Calculated properties

r2SCAN run on magnesium sesquicarbide (Mg₂C₃) (#58) finished: unit cell volume = 125.3 Å³, number of atoms in the cell = 10
HSE06 run on ordered Ga₀.₇₅Al₁.₂₅O₃ (#1) finished: unit cell volume (20 atoms) = 194.4 Å³
r2SCAN run on LaMgAl₄ (#191) finished: unit cell volume (Z = 1) = 127.7 Å³
SevenNet-l3i5 (machine-learned potential) run on SrPbRu2O6 (I-42m) finished: unit cell volume = 252.8 Å³, number of atoms in the cell = 20